DFT results

According to r2SCAN + spin-orbit coupling, Ag2CdSiSe2S2 [C2] (remark: The undoped crystal's own electrons and holes change the coefficient by 10 μV/K or more up to 10¹⁸ per cm³ at 900 K, and the second set's often at heavier doping and lower temperature too. Those values hang on the gap, and on giving electrons and holes the same relaxation time. r2SCAN usually makes a gap too narrow. HSE06 gives these bands a gap of 1.70 eV) has a undoped conductivity over relaxation time (best conducting, 600 K) of 0.00018 ×10¹⁸ per Ω m s, a undoped conductivity over relaxation time (best conducting, 900 K) of 0.011 ×10¹⁸ per Ω m s, a undoped conductivity over relaxation time (second, 600 K) of 0.00017 ×10¹⁸ per Ω m s, a undoped conductivity over relaxation time (second, 900 K) of 0.011 ×10¹⁸ per Ω m s, a undoped conductivity over relaxation time (third, 600 K) of 0.00012 ×10¹⁸ per Ω m s and a undoped conductivity over relaxation time (third, 900 K) of 0.0079 ×10¹⁸ per Ω m s.
According to r2SCAN + spin-orbit coupling, AgCu2PS4 [Pmn21] has a undoped conductivity over relaxation time (900 K) of 0.00036 ×10¹⁸ per Ω m s.
According to r2SCAN + spin-orbit coupling, Ba3Sr2Si2N6 [C2/c] has a undoped conductivity over relaxation time (900 K) of 0.00027 ×10¹⁸ per Ω m s.